When tetragonal SnGeO4 (I4_1md, no. 109) is calculated with MACE-MPA-0+D3(BJ) (machine-learned potential), the unit-cell volume is 263.5 Å³ and the number of formula units Z is 4. When tetragonal NbCo2Si2 (I4/mmm, no. 139) is calculated with DFT (r2SCAN), the unit cell volume (Z = 2) is 125.7 Å³ and the volume per atom is 12.57 Å³. We ran DFT (r2SCAN) on monoclinic WTa3 (Cm, no. 8) and found that its unit-cell volume (32 atoms) is 557.1 Å³. We ran r²SCAN+D3(BJ) on triclinic AuSeO3 (P-1, no. 2) and found that its cell volume is 163.6 Å³ and its number of atoms in the cell is 10. We ran r²SCAN+rVV10 on tetragonal AlMnSc (P4/nmm, no. 129) and found that its unit-cell volume (Z = 2) is 111.7 Å³ and its volume per atom is 18.62 Å³. We ran r²SCAN+D3(BJ) on orthorhombic CI4 (Fdd2, no. 43) and found that its volume of the unit cell is 1560 Å³ and its number of formula units Z is 8. When In2GaAlAs4 (Pmm2) is calculated with PBE+D3, the volume of the conventional unit cell is 207.0 Å³, the number of formula units Z is 1 and the volume per atom is 25.87 Å³. When In3AlN2P2 (Amm2) is calculated with MS1, the cell volume is 303.2 Å³ and the number of formula units Z is 2. When monoclinic TaAsO5 (C2/c, no. 15) is calculated with DFT (r2SCAN), the cell volume (Z = 4) is 381.2 Å³. We ran DFT-PBEsol on Bi2AsS (R-3m) and found that its cell volume (hexagonal axes) is 305.3 Å³ and its number of atoms in the cell is 12. When orthorhombic MnLaSi2 (Cmcm, no. 63) is calculated with hybrid DFT (HSE06), the volume of the unit cell (Z = 4) is 321.0 Å³ and the volume per atom is 20.06 Å³. When MnPtSb6 (C2/m) is calculated with r²SCAN+rVV10, the conventional cell volume (Z = 4) is 833.9 Å³.